Task: estimate the r2SCAN result for Ca1 O3 Zr1 (space group No. 55).
Answer: rigidity modulus 90.0 GPa, E 228 GPa, transverse contraction ratio 0.27, theoretical density 4.55 g/cm3, inverse volume compressibility 162 GPa and Ranganathan–Ostoja-Starzewski anisotropy index 0.08
Experimentally, Ca1 O3 Zr1 (GdFeO3-type perovskite, Pnma) has a bulk modulus of 154 GPa (isothermal, from high-pressure compression). Experimentally, Ca1 O3 Zr1 (Pnma) has a Young's modulus of 180 GPa (ceramic). Experimentally, Ca1 O3 Zr1 (perovskite type, Pnma) has a density of 4.621 g/cm³ (X-ray cell volume).